| Compound | Space group | System | Theory | Result |
|---|---|---|---|---|
| In2O6Sr3 | I4/mmm | +0.75% (001) biaxial strain | HLE16 | hole conductivity effective mass (directional harmonic mean) 1.519 m₀ |
| S4UY | C2/m | - | r2SCAN+rVV10 | me* at 19° from the (100) plane normal 18 m₀; effective mass of electrons in the plane perpendicular to that direction 10 m₀ |
| Sr2MgGe2O7 | P-421m | - | r2SCAN | Sr rms vibrational amplitude per axis at 0 K 4.4 pm; Sr rms vibrational amplitude per axis at 300 K 10.8 pm |
| Rb2CrF5 | Pnma | (001) surface, ending in Rb over F, from the bulk band edges | HSE06 | surface ionisation energy 6.1 eV |